r2SCAN+rVV10 predicts that a film of Ag2F(10-10) on CuGaO2(01-12) (remark: this method failed a lab check: work of separation) has an ideal work of separation (W_sep) of 1.59 J/m².

r2SCAN+rVV10 predicts that a film of Yb(100) on WC(10-11) has an ideal work of separation (W_sep) of 3.10 J/m², a shortest nearest-neighbor distance across the interface of 2.50 Å and a work function of the film minus that of the substrate of -1.49 eV.

r2SCAN+rVV10 predicts that Pm-3m KMgF3(110) on F-43m LiZnN(110) has an ideal work of separation (W_sep) of 0.865 J/m², a shortest nearest-neighbor distance across the interface of 1.76 Å and a potential step due to the interface dipole of 0.0938 eV.

r2SCAN+rVV10 predicts that Fm-3m Au(111) on Pm-3m ScPd3(111) has an ideal work of separation (W_sep) of 3.16 J/m², a shortest nearest-neighbor distance across the interface of 2.82 Å and a work function of the film minus that of the substrate of 0.89 eV.

r2SCAN+rVV10 predicts that a film of LiCl(100) on AuBr(001) has an ideal work of separation (W_sep) of 0.166 J/m², a shortest nearest-neighbor distance across the interface of 3.35 Å and a potential step due to the interface dipole of 0.0614 eV.

r2SCAN+rVV10 predicts that a film of V(110) on Fe2B(101), fit 2 has an ideal work of separation (W_sep) of 5.13 J/m², a shortest nearest-neighbor distance across the interface of 2.22 Å and a work function of the film minus that of the substrate of 0.728 eV.

r2SCAN+rVV10 predicts that a film of YNi2(111) on BaMg2Sb2(0001) (remark: this method failed a lab check: work of separation) has an ideal work of separation (W_sep) of 2.12 J/m².

r2SCAN+rVV10 gives I-42d CuAlSe2(101) on Pm-3m BaSnO3(110) an ideal work of separation (W_sep) of 1.30 J/m², a shortest nearest-neighbor distance across the interface of 1.74 Å and a potential step due to the interface dipole of 1.07 eV.

r2SCAN+rVV10 gives Fm-3m Cs2GeF6(110) on Pnma YF3(010) an ideal work of separation (W_sep) of 0.392 J/m², a shortest nearest-neighbor distance across the interface of 2.40 Å and a potential step due to the interface dipole of -1.26 eV.

r2SCAN+rVV10 predicts that P-3m1 TiS2(0001) on P63/mmc WSe2(0001), fit 2 has an ideal work of separation (W_sep) of 0.335 J/m², a shortest nearest-neighbor distance across the interface of 3.42 Å and a potential step due to the interface dipole of 0.872 eV.

r2SCAN+rVV10 predicts that R3m InSe(0001) on P312 SrGeTeO6(11-20), fit 2 has an ideal work of separation (W_sep) of 0.268 J/m², a shortest nearest-neighbor distance across the interface of 2.86 Å and a potential step due to the interface dipole of -0.160 eV.

r2SCAN+rVV10 predicts that a film of WSe2(0001) on hexagonal BN(0001) has an ideal work of separation (W_sep) of 0.349 J/m², a shortest nearest-neighbor distance across the interface of 3.48 Å and a potential step due to the interface dipole of 0.220 eV.

r2SCAN+rVV10 gives a film of AuSn4(001) on InGaP2(100) [zincblende (110)] (remark: this method failed a lab check: work of separation) an ideal work of separation (W_sep) of 0.94 J/m².

r2SCAN+rVV10 predicts that P4/nmm SnO(001) on P-4m2 InGaP2(100) [zincblende (110)] has an ideal work of separation (W_sep) of 0.506 J/m², a shortest nearest-neighbor distance across the interface of 2.94 Å and a potential step due to the interface dipole of -0.867 eV.

r2SCAN+rVV10 gives a film of Ac(111) on AlN(10-10) (remark: this method failed a lab check: work of separation) an ideal work of separation (W_sep) of 2.02 J/m².

r2SCAN+rVV10 gives a film of TaIrTe4(001) on Mo2N(100) an ideal work of separation (W_sep) of 1.14 J/m², a shortest nearest-neighbor distance across the interface of 2.72 Å and a work function of the film minus that of the substrate of 0.607 eV.

r2SCAN+rVV10 gives NiAl(110)/α-MoB-type WB(112) a separation work of 3.38 J/m², an adhesion work (no more than twice the surface energy of the metal) of 3.38 J/m², a contact angle (CA) of 46 ° and an interface spacing of 1.68 Å.

r2SCAN+rVV10 gives a film of YSi(010) on CuAu3(111) an ideal work of separation (W_sep) of 2.36 J/m², a shortest nearest-neighbor distance across the interface of 2.37 Å and a work function of the film minus that of the substrate of -2.58 eV.

r2SCAN+rVV10 gives Cmc21 Sr2Nb2O7(010) on F-43m ZnSe(110) an ideal work of separation (W_sep) of 0.80 J/m², a shortest nearest-neighbor distance across the interface of 2.08 Å and a potential step due to the interface dipole of -1.47 eV.

r2SCAN+rVV10 gives a film of NiO(100) on Ba2PbO4(001) an ideal work of separation (W_sep) of 1.01 J/m², a shortest nearest-neighbor distance across the interface of 2.13 Å and a potential step due to the interface dipole of 1.88 eV.

r2SCAN+rVV10 predicts that Mg(0001)/ζ-Fe2N-type V2C(111) has a separation work of 2.39 J/m², an adhesion work (no more than twice the surface energy of the metal) of 1.33 J/m², a contact angle (CA) of 0 ° and an interface spacing of 1.51 Å.

r2SCAN+rVV10 gives P-3m1 HfS2(0001) on P42/mnm MgF2(100) an ideal work of separation (W_sep) of 0.202 J/m², a shortest nearest-neighbor distance across the interface of 3.04 Å and a potential step due to the interface dipole of -0.266 eV.

r2SCAN+rVV10 gives a film of NdCd(100) on Ag3Sn(001) an ideal work of separation (W_sep) of 2.31 J/m², a shortest nearest-neighbor distance across the interface of 2.98 Å and a work function of the film minus that of the substrate of -1.43 eV.

r2SCAN+rVV10 predicts that Cu3Au(111)/Pb-terminated tetragonal perovskite-type PbTiO3(100) (remark: this method failed a lab check: a work of adhesion's change between two substrates) has a separation work of 0.82 J/m², an adhesion work (no more than twice the surface energy of the metal) of 0.82 J/m² and a contact angle (CA) of 120 °.

r2SCAN+rVV10 gives a film of Bi2In4S9(001) on LiBr(100) an ideal work of separation (W_sep) of 0.412 J/m², a shortest nearest-neighbor distance across the interface of 2.45 Å and a potential step due to the interface dipole of -0.0171 eV.

r2SCAN+rVV10 gives a film of SrSn2As2(0001) on Ba2ZrO4(001) (remark: this method failed a lab check: work of separation) an ideal work of separation (W_sep) of 0.305 J/m².

r2SCAN+rVV10 gives a film of Ba3W2O9(11-23) on BiF3(101) an ideal work of separation (W_sep) of 0.83 J/m², a shortest nearest-neighbor distance across the interface of 2.12 Å and a potential step due to the interface dipole of -0.38 eV.

r2SCAN+rVV10 predicts that a film of Fe2B(001) on 4H SiC(11-20) (remark: this method failed a lab check: work of separation) has an ideal work of separation (W_sep) of 3.84 J/m².

r2SCAN+rVV10 gives a film of K3As(0001) on rhombohedral Al2O3(0001) an ideal work of separation (W_sep) of 1.17 J/m², a shortest nearest-neighbor distance across the interface of 2.45 Å and a potential step due to the interface dipole of -1.33 eV.

r2SCAN+rVV10 predicts that F-43m BAs(110) on Pna21 BeSiN2(010) has an ideal work of separation (W_sep) of 1.59 J/m², a shortest nearest-neighbor distance across the interface of 1.56 Å and a potential step due to the interface dipole of 0.580 eV.

r2SCAN+rVV10 predicts that Zn(0001)/pseudobrookite-type Ta3N5(110) (remark: this method failed its lab check) has a separation work of 0.88 J/m² and an adhesion work (no more than twice the surface energy of the metal) of 0.88 J/m².

r2SCAN+rVV10 predicts that a film of GaF3(10-14) on CsF(110) has an ideal work of separation (W_sep) of 0.622 J/m², a shortest nearest-neighbor distance across the interface of 1.78 Å and a potential step due to the interface dipole of 2.24 eV.